Computed values

[r²SCAN] Ba4MgSi2N6 (Fddd): formation energy = -1.15 eV/atom
[r²SCAN] C12H10Cl2CdN2O4 (P-1): mean electron effective mass = 5.81 m_e
[r²SCAN] Ni2CuSb (I4/mmm): mean Bader basin volume (Ni) = 11.6 Å³, mean Bader basin volume (Cu) = 11.3 Å³, mean Bader basin volume (Sb) = 17.4 Å³
[r²SCAN] Sc2Zn16Ga (R3m): states at the Fermi level per eV per atom of its element (Sc 3d) = 0.65, states at the Fermi level per eV per atom of its element (Zn 3d) = 0.005, states at the Fermi level per eV per atom of its element (Ga 4s) = 0.027, states at the Fermi level per eV per atom of its element (Ga 4p) = 0.18
[LDA] TiMo2Co (Imm2), udud magnetic order: net magnetic moment = 0.00 μB/atom
[HSE06] CoPt4, (10-11) surface slab, slab thickness ca. 7 Å, Miller indices {733} referred to the underlying cubic lattice: theoretical band gap = 0.00 eV
[r²SCAN shifted to the HSE06 gap] Na5GeP3 (P2_1/c): refractive index at 589 nm (nearly perpendicular to the bc plane) = 3.03, refractive index at 589 nm (along b) = 3.11, refractive index at 589 nm (at 8° from c) = 3.20
[r²SCAN shifted to the HSE06 gap] K2PaNpO6 (Fm-3m): refractive index at long wavelengths = 1.99, electronic permittivity = 3.97, refractive index at 589 nm = 2.05, Abbe number = 22, onset of direct absorption at 1 per μm = 3.13 eV, theoretical onset above band gap = 0.34 eV